| Formula | Space group | Method | Result |
|---|---|---|---|
| hexagonal CaPt2As | P63/mmc | r2SCAN+rVV10 | volume of the conventional unit cell (8 atoms) 152.6 Å³ |
| trigonal NiZnSn2 | P-3m1 | PBEsol | conventional cell volume 74.75 Å³; number of atoms in the cell 4 |
| SbSCl9 | R-3m | r2SCAN+rVV10 | unit cell volume (hexagonal axes) 1735 Å³; number of formula units Z 6 |
| orthorhombic BaPbIn2N2 | Imma | r²SCAN | unit cell volume 536.5 Å³; number of atoms in the cell 24; volume per atom 22.36 Å³ |
| Ta3Nb2Pt | Cmmm | SevenNet-l3i5 (machine-learned potential) | conventional cell volume 215.4 Å³; number of atoms in the cell 12; volume per atom 17.95 Å³ |
| orthorhombic ZrTaNb2N4 | Pmm2 | SevenNet-l3i5 (machine-learned potential) | unit cell volume 89.31 Å³; number of formula units Z 1 |
| orthorhombic Mg4Zr4ZnCd | Cmmm | PBEsol | unit cell volume 414.0 Å³; number of formula units Z 2 |
| cubic MnIn12 | Im-3 | SevenNet-l3i5 (machine-learned potential) | unit cell volume 665.8 Å³; number of atoms in the cell 26 |
| rhombohedral La2AlGaSe6 | R3 | PBE | unit cell volume (hexagonal axes) 970.4 Å³; number of atoms in the cell 30 |
| tetragonal Mn2Au | I4/mmm | OFR2 | volume of the conventional unit cell 88.02 Å³; number of formula units Z 2 |
| orthorhombic Ti4N4At3Br | Fmm2 | vdW-DF2 | unit-cell volume (Z = 4) 1121 Å³; volume per atom 23.36 Å³ |
| monoclinic Cd3Se2S | Cc | r²SCAN | volume of the conventional unit cell (24 atoms) 663.1 Å³ |
| trigonal Ta5VC6 | P-3m1 | PBEsol | conventional cell volume (12 atoms) 127.2 Å³ |
| monoclinic WMoTe4 | Pm | vdW-DF-cx | unit cell volume 149.6 Å³; number of formula units Z 1 |
| tetragonal Au5Ag4Ge | P4/mmm | SevenNet-l3i5 (machine-learned potential) | unit cell volume (Z = 1) 181.5 Å³; volume per atom 18.15 Å³ |
| triclinic Sr12Co10O27 | P1 | r2SCAN+U | unit cell volume (Z = 1) 651.2 Å³; volume per atom 13.29 Å³ |
| monoclinic Sr5LaAlHf3Ge2O18 | C2 | r²SCAN | volume of the conventional unit cell (60 atoms) 736.8 Å³ |
| CsNaCd2Sb2 | P-3m1 | SevenNet-l3i5 (machine-learned potential) | volume of the conventional unit cell 203.4 Å³; number of atoms in the cell 6; volume per atom 33.90 Å³ |
| orthorhombic MgGeSb2 | Pna21 | PET-OMat-S (machine-learned potential) | cell volume V 521.6 Å³; number of formula units Z 4 |
| hexagonal Nb5Ga3B | P63/mcm | r²SCAN | unit cell volume (18 atoms) 279.9 Å³ |
| CdHg2BeS4 | Cm | r²SCAN | volume of the conventional unit cell (16 atoms) 359.1 Å³ |
| cubic VCoRuSn | F-43m | r²SCAN | unit cell volume (16 atoms) 229.4 Å³ |
| inverse perovskite Er3InN | - | PBEsol | conventional cell volume 103.4 Å³; number of atoms in the cell 5; volume per atom 20.67 Å³ |
| cubic In4As3Bi | P-43m | revPBE0 | unit cell volume (Z = 1) 249.1 Å³ |
| ReBeB2 | P-6m2 | r²SCAN | volume of the unit cell 35.92 Å³; number of atoms in the cell 4 |
| tetragonal CuCd2InS4 | I-42m | SevenNet-0 (machine-learned potential) | unit cell volume 384.2 Å³; number of formula units Z 2 |
| cubic LaBe3N3 | Pm-3n | r²SCAN | volume of the unit cell (14 atoms) 126.4 Å³ |
| tetragonal WPdNi2 | I-4m2 | MACE-MPA-0 (machine-learned potential) | unit cell volume (8 atoms) 104.9 Å³ |
| triclinic Bi4Re2O13 | P1 | r2SCAN+rVV10 | unit cell volume 314.6 Å³; number of atoms in the cell 19 |
| monoclinic Cu2CaSnSe3S | Cm | HSE06 | volume of the conventional unit cell 402.7 Å³; number of formula units Z 2; volume per atom 25.17 Å³ |
| tetragonal SmNi2Ge2 | I4/mmm | PBE | volume of the unit cell (10 atoms) 167.1 Å³ |
| trigonal SnTaS4 | P3m1 | PBE+D3(BJ) | volume of the unit cell 124.4 Å³; number of atoms in the cell 6 |